Computed values

DFT-HSE06 gives monoclinic BiAc2Li4Rb2Sb3 (No. 8) a unit cell volume of 778.3 Å³, a number of formula units Z of 2 and a volume per atom of 32.43 Å³. DFT-r2SCAN predicts that rhombohedral Hg4ZnS2Te3 (No. 160) has a unit cell volume (hexagonal axes) of 904.7 Å³, a number of formula units Z of 3 and a volume per atom of 30.16 Å³. r²SCAN+rVV10 gives tetragonal InBa2As2F (No. 122) a unit cell volume of 682.3 Å³ and a number of atoms in the cell of 24. DFT-r2SCAN gives CuPSe3 (R-3) a unit cell volume (hexagonal axes, Z = 6) of 687.6 Å³. MACE-MPA-0 (machine-learned potential) gives antifluorite K2O a unit cell volume (Z = 4) of 276.1 Å³. DFT-PBEsol predicts that hexagonal InAgNi2 (No. 187) has a unit cell volume (Z = 3) of 189.8 Å³. DFT-r2SCAN gives orthorhombic MgBaSi (No. 62) a unit cell volume (Z = 4) of 334.9 Å³ and a volume per atom of 27.91 Å³. DFT-PBEsol gives cubic CdLi3 (No. 225) a unit cell volume (16 atoms) of 282.6 Å³ and a volume per atom of 17.66 Å³. MACE-MPA-0 (machine-learned potential) gives monoclinic MoWN2 (No. 9) (remark: doubtful) a unit cell volume of 317.7 Å³ and a number of formula units Z of 8. DFT-HSE06 gives CoPt3Si8 (Cmmm) a unit cell volume (24 atoms) of 357.7 Å³ and a volume per atom of 14.90 Å³. DFT-HSE06 gives trigonal InS2 (No. 164) a unit cell volume (Z = 1) of 62.48 Å³ and a volume per atom of 20.83 Å³. PET-OMat-S (machine-learned potential) gives orthorhombic Ru2RhNiMg4Sb4 (No. 23) a unit cell volume (Z = 2) of 469.5 Å³ and a volume per atom of 19.56 Å³. SOGGA11 gives tetragonal VGe2 (No. 139) a unit cell volume of 92.85 Å³ and a number of atoms in the cell of 6. PET-OMat-S (machine-learned potential) gives monoclinic Ge2BiSbSe5 (No. 8) a unit cell volume of 503.2 Å³ and a number of formula units Z of 2. DFT-r2SCAN gives β-brass (CuZn) (Pm-3m) a unit cell volume (Z = 1) of 24.86 Å³ and a volume per atom of 12.43 Å³. r²SCAN+D3(BJ)-ATM predicts that monoclinic TaHfSe4 (No. 10) has a unit cell volume of 142.0 Å³ and a number of atoms in the cell of 6.